In3AlAs2Sb2 (Pmm2) by PBEsol => shear modulus (Hill average) 24.80 GPa, Young's modulus (Hill average) 64.11 GPa, Poisson's ratio (Hill average) 0.292, Vickers hardness (empirical estimate) 3.745 GPa, longitudinal speed of sound in a polycrystal 3.990 km/s, transverse speed of sound in a polycrystal 2.161 km/s
Ba-Mg compound Ba4Mg (I4/m) by PET-OMat-S (machine-learned potential) => shear modulus (Hill average) 5.91 GPa, Young's modulus (Hill average) 14.65 GPa, elastic constant C11 15.87 GPa, elastic constant C12 6.85 GPa, elastic constant C13 4.84 GPa, elastic constant C33 19.61 GPa
GaAl5N3As3 (P3m1) by PET-OMAD-S (machine-learned potential) => shear modulus (Hill average) 31.40 GPa, Young's modulus (Hill average) 85.15 GPa, elastic constant C11 129.0 GPa, elastic constant C12 80.85 GPa, elastic constant C13 68.83 GPa, elastic constant C33 202.0 GPa
GeSiC2 (R3m) by PET-OMAD-S (machine-learned potential) => shear modulus (Hill average) 157.2 GPa, Young's modulus (Hill average) 371.9 GPa, elastic constant C11 433.2 GPa, elastic constant C12 93.56 GPa, elastic constant C13 60.26 GPa, elastic constant C33 464.0 GPa
Cu2AuGaSe2S2 (Fmm2), superlattice period 1 + 1 by MACE-MPA-0 (machine-learned potential) => shear modulus (Hill average) 15.20 GPa, Young's modulus (Hill average) 42.25 GPa, highest zone-centre vibration of the computed cell 283.0 cm⁻¹, Poisson's ratio (Hill average) 0.390, longitudinal speed of sound in a polycrystal 3.752 km/s, transverse speed of sound in a polycrystal 1.596 km/s
CrMnPt4Al2 (P4mm) by PET-OMat-S (machine-learned potential) => shear modulus (Hill average) 73.50 GPa, Young's modulus (Hill average) 194.1 GPa, elastic constant C11 236.4 GPa, elastic constant C12 147.7 GPa, elastic constant C13 147.2 GPa, elastic constant C33 266.5 GPa
L12 PtAu3 (Pm-3m) by MACE-MPA-0 (machine-learned potential) => shear modulus (Hill average) 31.78 GPa, Young's modulus (Hill average) 89.38 GPa, energy of mixing from Pt and Au in the Fm-3m structure 32.22 meV/atom, Poisson's ratio (Hill average) 0.406, longitudinal speed of sound in a polycrystal 3.278 km/s, transverse speed of sound in a polycrystal 1.302 km/s
Ti-Ni-Al-Ga compound TiNi3AlGa (Pmm2) by PET-OMat-S (machine-learned potential) (remark: doubtful) => shear modulus (Hill average) 31.47 GPa, Young's modulus (Hill average) 88.34 GPa, Poisson's ratio (Hill average) 0.404, longitudinal speed of sound in a polycrystal 5.266 km/s, transverse speed of sound in a polycrystal 2.116 km/s, elastic Debye temperature 306.4 K
Ga2F3 (C2/m) by PET-MAD-S 1.6 (machine-learned potential) => shear modulus (Hill average) 18.89 GPa, Young's modulus (Hill average) 50.10 GPa, Poisson's ratio (Hill average) 0.327, longitudinal speed of sound in a polycrystal 4.007 km/s, transverse speed of sound in a polycrystal 2.034 km/s, elastic Debye temperature 279.7 K
Ag2SnSSe2 (Cmc2_1) by PBEsol => shear modulus (Hill average) 13.36 GPa, Young's modulus (Hill average) 36.90 GPa, Poisson's ratio (Hill average) 0.382, longitudinal speed of sound in a polycrystal 3.511 km/s, transverse speed of sound in a polycrystal 1.537 km/s, elastic Debye temperature 175.1 K
Y2SiGe (Amm2) by MACE-MPA-0 (machine-learned potential) => shear modulus (Hill average) 58.20 GPa, Young's modulus (Hill average) 139.9 GPa, Poisson's ratio (Hill average) 0.202, longitudinal speed of sound in a polycrystal 5.495 km/s, transverse speed of sound in a polycrystal 3.358 km/s, elastic Debye temperature 391.6 K
tin silicide SnSi2 (C2/m) by PBEsol => shear modulus (Hill average) 44.27 GPa, Young's modulus (Hill average) 110.0 GPa, Poisson's ratio (Hill average) 0.242, Vickers hardness (empirical estimate) 6.685 GPa, longitudinal speed of sound in a polycrystal 5.708 km/s
vanadium iridium silicide VIr4Si5 (P3m1) by MACE-MPA-0 (machine-learned potential) => shear modulus (Hill average) 31.34 GPa, Young's modulus (Hill average) 88.77 GPa, elastic constant C11 180.8 GPa, elastic constant C12 161.5 GPa, elastic constant C13 155.8 GPa, elastic constant C33 338.8 GPa
iridium cobalt palladium silicide Ir2CoPdSi2 (P3m1) by PET-OMat-S (machine-learned potential) => shear modulus (Hill average) 59.34 GPa, Young's modulus (Hill average) 163.0 GPa, elastic constant C11 323.9 GPa, elastic constant C12 228.3 GPa, elastic constant C13 153.4 GPa, elastic constant C33 257.5 GPa
Nb-Ru-Al compound NbRu2Al (P4/mmm) by PET-OMat-S (machine-learned potential) => shear modulus (Hill average) 109.0 GPa, Young's modulus (Hill average) 280.7 GPa, elastic constant C11 350.4 GPa, elastic constant C12 159.4 GPa, elastic constant C13 153.9 GPa, elastic constant C33 352.4 GPa
Fe-Co-Pt compound FeCo2Pt5 (Cm) by EAM (force field) => shear modulus (Hill average) 71.29 GPa, Young's modulus (Hill average) 195.6 GPa, highest zone-centre vibration of the computed cell 228.5 cm⁻¹, energy relative to the Cmmm order -3.606 meV/atom, Poisson's ratio (Hill average) 0.372, longitudinal speed of sound in a polycrystal 4.425 km/s
magnesium copper gallium germanide Mg3CuGa3Ge2 (P-62m) by MACE-MPA-0 (machine-learned potential) => shear modulus (Hill average) 18.87 GPa, Young's modulus (Hill average) 51.10 GPa, elastic constant C11 79.37 GPa, elastic constant C12 49.74 GPa, elastic constant C13 44.46 GPa, elastic constant C33 88.13 GPa
yttrium tantalum sulfide Y3TaS7 (Cmcm) by MACE-MPA-0 (machine-learned potential) => shear modulus (Hill average) 26.58 GPa, Young's modulus (Hill average) 71.51 GPa, Poisson's ratio (Hill average) 0.345, longitudinal speed of sound in a polycrystal 5.059 km/s, transverse speed of sound in a polycrystal 2.459 km/s, elastic Debye temperature 288.9 K
Ta-Ru-Co compound TaRuCo (P6_3/mmc) by PET-OMat-S (machine-learned potential) => shear modulus (Hill average) 95.49 GPa, Young's modulus (Hill average) 253.2 GPa, elastic constant C11 397.1 GPa, elastic constant C12 193.8 GPa, elastic constant C13 148.3 GPa, elastic constant C33 407.3 GPa